With r2SCAN+rVV10, we obtain for PdTe₂ (palladium ditelluride) [P3̄m1] an elastic constant (C11) of 126 GPa, an elastic constant (C12) of 52.5 GPa, an elastic constant (C13) of 42.1 GPa, an elastic constant (C33) of 72.1 GPa, an elastic constant (C44) of 22.4 GPa and an elastic constant (C14) of -9.5 GPa.
Calculations on Sc2PdSi3 [Fmmm] with r2SCAN yield an elastic constant (C11) of 134 GPa, an elastic constant (C12) of 52.1 GPa, an elastic constant (C13) of 53.9 GPa, an elastic constant (C22) of 266 GPa, an elastic constant (C23) of 120 GPa and an elastic constant (C33) of 265 GPa.
Calculations on Pt₅Cu [Cmmm] with r2SCAN yield an elastic constant (C11) of 332 GPa, an elastic constant (C12) of 210 GPa, an elastic constant (C13) of 225 GPa, an elastic constant (C22) of 329 GPa, an elastic constant (C23) of 213 GPa and an elastic constant (C33) of 335 GPa.
With r2SCAN, we obtain for Sr₂CaRhO₆ [P2₁/c] an elastic constant (C46) of 5.3 GPa.